Q: What does r²SCAN give for rutile TiO2 [P42/mnm]?
A: The unit cell volume is 62.70 Å³ and the number of atoms in the cell is 6.

Q: What does HSE06 give for Rb2CdGeO4 [I-4]?
A: The cell volume V is 292.0 Å³, the number of atoms in the cell is 16 and the volume per atom is 18.25 Å³.

Q: What does SevenNet-l3i5 (machine-learned potential) give for GeSiO4 [C2/m]?
A: The volume of the conventional unit cell is 423.7 Å³ and the number of formula units Z is 8.

Q: What does HSEsol give for V4WC4P [R-3m]?
A: The unit cell volume (hexagonal axes) is 292.7 Å³ and the number of atoms in the cell is 30.